rSCAN run on HgPb₄S₃Se₂ (I4/mmm, #139) finished: unit-cell volume = 538.6 Å³, number of atoms in the cell = 20, volume per atom = 26.93 Å³
LDA run on 1T-HfS₂ (P3̄m1, #164) finished: unit cell volume = 62.15 Å³, number of atoms in the cell = 3
SevenNet-0 (machine-learned potential) run on V3TaN (Pm-3m) finished: cell volume V (5 atoms) = 61.38 Å³, volume per atom = 12.28 Å³
PBEsol run on SnGe3 (P-4m2) finished: volume of the conventional unit cell = 105.3 Å³, number of atoms in the cell = 4
r2SCAN run on PdNi₁₅Ge₄ (P4/mmm, #123) finished: unit cell volume (20 atoms) = 223.6 Å³
LDA run on AlGaSc₂O₆ (Cm, #8) finished: conventional cell volume = 212.3 Å³, number of formula units Z = 2
optB88-vdW run on Bi₂I₄O₁₃ (P2₁2₁2₁, #19) finished: unit cell volume = 1201 Å³, number of formula units Z = 4
r2SCAN run on tetragonal Mo2B (I4/mcm) finished: cell volume = 145.8 Å³, number of atoms in the cell = 12
SevenNet-l3i5 (machine-learned potential) run on PdPtMg₂ (Fm3̄m, #225) finished: volume of the unit cell (16 atoms) = 256.9 Å³
HSE06 run on Ga4SnSb2Te (I-42m) finished: unit cell volume (16 atoms) = 471.5 Å³
r2SCAN run on Sr2NBr (R-3m) finished: conventional cell volume (hexagonal axes) = 294.4 Å³, number of formula units Z = 3, volume per atom = 24.53 Å³
r2SCAN run on Ba₃AsAt₃ (Pmmm, #47) finished: volume of the unit cell (7 atoms) = 340.2 Å³